Computed values

monoclinic BaZnPtTe3 (P21/m, No. 11)
functional: r²SCAN
unit-cell volume: 350.0 Å³
number of formula units Z: 2
volume per atom: 29.17 Å³

Hf6GeAs2 (P-6)
functional: r²SCAN
unit-cell volume (Z = 1): 171.7 Å³

trigonal Be4PoSe3 (P3m1, No. 156)
functional: r2SCAN+rVV10
unit-cell volume (Z = 1): 151.8 Å³

tetragonal TaRhCo2 (P4/mmm, No. 123)
functional: optB88-vdW
unit-cell volume (Z = 1): 51.72 Å³
volume per atom: 12.93 Å³

Pd5CoGeSi2 (Amm2)
functional: PET-OMat-S (machine-learned potential)
unit-cell volume (Z = 2): 257.0 Å³

hexagonal La6RhTe2 (P-62m, No. 189)
functional: r2SCAN+rVV10
unit-cell volume: 272.7 Å³
number of atoms in the cell: 9

monoclinic Y2ScAlO6 (C2/m, No. 12)
functional: WC
unit-cell volume: 224.4 Å³
number of atoms in the cell: 20
volume per atom: 11.22 Å³

monoclinic Ba2Er2O5 (C2/m, No. 12)
functional: MACE-MPA-0 (machine-learned potential)
unit-cell volume: 314.8 Å³
number of formula units Z: 2
volume per atom: 17.49 Å³

Y2VIrRh2 (C2/m)
functional: optPBE-vdW
unit-cell volume: 216.3 Å³
number of atoms in the cell: 12

monoclinic RbBiGeS4 (P21/c, No. 14)
functional: r2SCAN0
unit-cell volume (Z = 4): 794.6 Å³

trigonal TiSnPtSe6 (P312, No. 149)
functional: r2SCAN+rVV10
unit-cell volume (9 atoms): 218.5 Å³

hexagonal CaInSn (P63/mmc, No. 194)
functional: SG4
unit-cell volume (6 atoms): 156.1 Å³
volume per atom: 26.01 Å³

tetragonal NbMo2 (I4/mmm, No. 139)
functional: PBEsol
unit-cell volume: 95.89 Å³
number of atoms in the cell: 6

triclinic C4Br4S3 (P-1, No. 2)
functional: r2SCAN+D3(BJ)
unit-cell volume: 502.9 Å³
number of formula units Z: 2

cubic perovskite lead hafnate
functional: PBEsol
unit-cell volume: 70.22 Å³
number of formula units Z: 1
volume per atom: 14.04 Å³

tetragonal La2NiLiSb4 (P-4m2, No. 115)
functional: MACE-MPA-0 (machine-learned potential)
unit-cell volume: 203.3 Å³
number of formula units Z: 1

CrPt5 (Cmmm)
functional: PBEsol
unit-cell volume (12 atoms): 175.1 Å³

rhombohedral Cs2K4HgS3 (R3m, No. 160)
functional: r2SCAN+rVV10
unit-cell volume (hexagonal axes, Z = 3): 1142 Å³

orthorhombic BaSr3Zr2S4Te4 (Amm2, No. 38)
functional: PBEsol
unit-cell volume: 815.9 Å³
number of atoms in the cell: 28
volume per atom: 29.14 Å³

orthorhombic PbCu2(SeO3)2Br2 (Cmcm, No. 63)
functional: r2SCAN+U
unit-cell volume: 928.2 Å³
number of formula units Z: 4
volume per atom: 17.85 Å³

monoclinic Ba4SnPbBi5 (Pm, No. 6)
functional: r²SCAN
unit-cell volume: 426.5 Å³
number of atoms in the cell: 11

rhombohedral CsICl2 (caesium dichloroiodide) (R-3m, No. 166)
functional: r2SCAN+rVV10
unit-cell volume (hexagonal axes): 411.4 Å³
number of atoms in the cell: 12

tetragonal CaAuZn3 (I4mm, No. 107)
functional: PBEsol
unit-cell volume: 187.6 Å³
number of atoms in the cell: 10

tetragonal Sr2Au3Ga4Ge (P-4m2, No. 115)
functional: r²SCAN
unit-cell volume (Z = 1): 213.5 Å³

orthorhombic Rb2O2H2SeCl4 (Cmc21, No. 36)
functional: r²SCAN
unit-cell volume: 962.3 Å³
number of formula units Z: 4

monoclinic La3Bi2Te (C2/m, No. 12)
functional: r²SCAN
unit-cell volume (24 atoms): 865.2 Å³

Ba3Mg4La (P4/mmm)
functional: PET-OMat-S (machine-learned potential)
unit-cell volume: 309.9 Å³
number of atoms in the cell: 8

Tb2O2Te (I4/mmm)
functional: r²SCAN
unit-cell volume (Z = 2): 193.5 Å³
volume per atom: 19.35 Å³

orthorhombic CsKAs3 (Fmmm, No. 69)
functional: r2SCAN+D4
unit-cell volume (40 atoms): 1427 Å³
volume per atom: 35.67 Å³

monoclinic Sc2BiTe (C2/m, No. 12)
functional: PET-OMAD-S (machine-learned potential)
unit-cell volume: 201.2 Å³
number of formula units Z: 2

tetragonal Zn2PCl (I-42d, No. 122)
functional: PBEsol
unit-cell volume (16 atoms): 341.4 Å³

triclinic Ta3NbN4O4 (P1, No. 1)
functional: PBEsol
unit-cell volume: 126.8 Å³
number of formula units Z: 1